DFT results

Compound, Space group, Method, Result, expt.
Ba2CaCuMn2F14, C2/c, HSE06, largest absolute integrated magnetization in any Mn atomic sphere 3.26 Bohr magnetons; largest absolute integrated magnetization in any Cu atomic sphere 0.82 Bohr magnetons, -
SrTa2O6, P-31m, r2SCAN with spin–orbit coupling, band gap Eg including spin-orbit coupling (r2SCAN) 4.90 eV, "SrTa2O6 (orthorhombic, Pnma): band gap 4.4 eV"
TlMnInBr4, P21/m, r2SCAN+U+rVV10, electron effective mass me* at 5° from c 0.47 mₑ; electron effective mass along b 0.54 mₑ; effective mass of conduction electrons along a direction inclined 5° to the reciprocal lattice vector a* 0.80 mₑ, -
Cu2PS4, I-42m, HSE06, theoretical bandgap Eg for a single spin orientation 3.28 eV, -
Ti3TaIr2, P4/mmm, r²SCAN, Ti 3d projected DOS at the Fermi level (states/eV per Ti atom) 0.57; Ta 5d projected DOS at the Fermi level (states/eV per Ta atom) 0.67; Ir 5d projected DOS at the Fermi level (states/eV per Ir atom) 0.57, -
YMg5Rh2, Immm, r²SCAN, ⟨q_Bader⟩(Y) 1.66 e; ⟨q_Bader⟩(Mg) 1.28 e; ⟨q_Bader⟩(Rh) -4.04 e, -
SrAgAs, P63/mmc, r²SCAN, Sr-projected ⟨ωph⟩ 104 cm^-1; Ag-projected ⟨ωph⟩ 95 cm^-1; As-projected ⟨ωph⟩ 137 cm^-1, -
InSbSe, C2/m, r2SCAN+rVV10, E_form -0.35 eV atom⁻¹, -